crystal & symmetry & system & theory & result \\
\hline
rhombohedral LaAlO$_3$(10$\bar{1}$4)/tetragonal MgAs$_4$(103) heterojunction & - & - & r2SCAN+rVV10 with HSE06 band edges & barrier height for holes going from LaAlO$_3$ to MgAs$_4$ -3.09 eV; barrier height for electrons going from MgAs$_4$ to LaAlO$_3$ 0.750 eV \\
Ga$_2$PdY$_8$ & C2/m & - & r2SCAN & ρλ along the worst axis 41.1 ×10⁻¹⁶ Ω m² \\
LuAlMoO6 & Pna21 & - & r2SCAN+U & volume 11 Å3/atom \\
ReHf$_2$B$_2$ & P4/mbm & - & r2SCAN & bulk modulus K 242 GPa \\
cubic CsPbF$_3$(110) deposited on cubic ZnSe(110) & - & - & r2SCAN+rVV10 & work of separation 0.45 J/m2; minimum distance across the interface d$_{min}$ 1.98 Å; interface dipole -1.80 eV \\
Y$_3$CSb & P4/mbm & - & r2SCAN & DOS at E$_F$ 0.72 per eV per atom \\
Fe2CoMn2Ni & P4mm & on the lattice of Fe2CoPt2Ni & MS1 & density of electronic states g(E) within roughly 0.2 eV on either side of the Fermi level 0.629 states/eV per atom; DOS spin polarization near E$_F$ -46.93 %; largest single-site spin moment (m$_{max}$) 3.652 μB \\
R-3c Ga2O3(0001) on P-3m1 MgO2H2(0001) & - & - & r2SCAN+rVV10 with HSE06 band edges & barrier height for holes going from Ga$_2$O$_3$ to MgO$_2$H$_2$ 1.29 eV; barrier height for electrons going from MgO$_2$H$_2$ to Ga$_2$O$_3$ -0.617 eV \\